{"formula": "HgCd₅STe₅", "sg": "P3m1, trigonal", "xc": "GGA-PBEsol", "cell volume V (Z = 1) [Å³]": 390.9}